Computed values

- Cu3Ga3Te4Se2 [C2], Cu on Ga's site, site 4c at 0.21 0.99 0.47, in the growth that favours it most: r2SCAN+rVV10 with HSE06 band edges E_form (E_F at midgap) 0.15 eV
- trigonal Sb2 Sr1 Zn2 [P-3m1], La at the Sr position, at the defect's most favorable μ limit: r2SCAN+rVV10 with HSE06 band edges E_form (E_F at midgap) 0.35 eV